First-principles data

Co2HTeO6 (P1) was studied in r²SCAN+U, where its formation energy relative to the convex hull equals 49 meV atom⁻¹, its D$_{calc}$ equals 5.32 g/cm^3 and its ΔH$_{f}$ (incl. SOC) equals -1.179 eV per atom.

C$_{13}$H$_{14}$ClN$_{3}$O$_{2}$ (P2$_{1}$) was studied in r²SCAN+rVV10, where its formation energy relative to the convex hull equals 301 meV atom⁻¹, its crystal binding energy relative to isolated atoms equals 4.79 eV per atom and its D$_{calc}$ equals 1.46 g/cm^3.

C$_{12}$H$_{8}$N$_{2}$NaO$_{8}$P (P$\bar{1}$) was studied in r²SCAN+rVV10, where its formation energy relative to the convex hull equals 414 meV atom⁻¹, its crystal binding energy relative to isolated atoms equals 5.10 eV per atom and its D$_{calc}$ equals 1.86 g/cm^3.

Experimentally, YbIn2S4 (hexagonal) has a density of 5.46 g/cm³ (single crystal, X-ray density). YbIn2S4 (Cccm) was studied in DFT-r2SCAN, where its formation energy relative to the convex hull equals 66 meV atom⁻¹, its crystal binding energy relative to isolated atoms equals 3.85 eV per atom, its D$_{calc}$ equals 5.28 g/cm^3 and its ΔH$_{f}$ (incl. SOC) equals -1.176 eV per atom.

In experiments on Cs2OsCl6 (Fm-3m), the density is 4.24 g/cm³ (cubic). Within r²SCAN+rVV10, caesium hexachloroosmate (Cs$_{2}$OsCl$_{6}$) (Fm$\bar{3}$m) is found to have a formation energy relative to the convex hull of 0.0 meV atom⁻¹, a crystal binding energy relative to isolated atoms of 3.56 eV per atom, a D$_{calc}$ of 4.28 g/cm^3 and a ΔH$_{f}$ (incl. SOC) of -1.566 eV per atom.

Within r²SCAN+U, NaAlVF$_{6}$ (P$\bar{3}$1c) is found to have a formation energy relative to the convex hull of 16 meV atom⁻¹ and a D$_{calc}$ of 3.24 g/cm^3.

Within r²SCAN+rVV10, Tb7RhI12 (R-3) (remark: 4f levels left out) is found to have a formation energy relative to the convex hull of 0.0 meV atom⁻¹, a D$_{calc}$ of 6.16 g/cm^3 and a ΔH$_{f}$ (incl. SOC) of -1.446 eV per atom.

Within r²SCAN+rVV10, K$_{2}$ReCl$_{5}$F (I4mm) is found to have a formation energy relative to the convex hull of 25 meV atom⁻¹, a crystal binding energy relative to isolated atoms of 3.72 eV per atom, a D$_{calc}$ of 3.46 g/cm^3 and a ΔH$_{f}$ (incl. SOC) of -1.796 eV per atom.

K4YU3S8 (R-3m) was studied in r²SCAN+rVV10, where its formation energy relative to the convex hull equals 2 meV atom⁻¹, its crystal binding energy relative to isolated atoms equals 5.05 eV per atom, its D$_{calc}$ equals 4.77 g/cm^3 and its ΔH$_{f}$ (incl. SOC) equals -1.862 eV per atom.

Co$_{3}$Si$_{7}$ (Im$\bar{3}$m) was studied in DFT-r2SCAN, where its formation energy relative to the convex hull equals 125 meV atom⁻¹, its crystal binding energy relative to isolated atoms equals 4.92 eV per atom and its D$_{calc}$ equals 5.01 g/cm^3.

La4Cu6MgS10 (P-1) was studied in DFT-r2SCAN, where its formation energy relative to the convex hull equals 5 meV atom⁻¹, its crystal binding energy relative to isolated atoms equals 4.84 eV per atom and its D$_{calc}$ equals 5.22 g/cm^3.

gallium niobate (GaNbO$_{4}$) (C2/m) was studied in DFT-r2SCAN, where its formation energy relative to the convex hull equals 0.0 meV atom⁻¹, its crystal binding energy relative to isolated atoms equals 6.00 eV per atom and its D$_{calc}$ equals 5.04 g/cm^3.

Within r²SCAN+U, Na$_{2}$CaPuCl$_{8}$ (P2/m) is found to have a formation energy relative to the convex hull of 34 meV atom⁻¹ and a D$_{calc}$ of 3.00 g/cm^3.

Ba$_{3}$NpZr$_{2}$O$_{9}$ (P$\bar{3}$m1) was studied in DFT-r2SCAN, where its formation energy relative to the convex hull equals 18 meV atom⁻¹, its crystal binding energy relative to isolated atoms equals 6.68 eV per atom, its D$_{calc}$ equals 6.89 g/cm^3 and its ΔH$_{f}$ (incl. SOC) equals -3.516 eV per atom.

Within DFT-r2SCAN, melilite-type Ba$_{2}$MgGe$_{2}$O$_{7}$ is found to have a formation energy relative to the convex hull of 0.0 meV atom⁻¹, a crystal binding energy relative to isolated atoms of 5.39 eV per atom and a D$_{calc}$ of 4.72 g/cm^3.

Within r²SCAN+U, Mn2(PO4)(P2O7) (P-1) is found to have a formation energy relative to the convex hull of 40 meV atom⁻¹ and a D$_{calc}$ of 3.29 g/cm^3.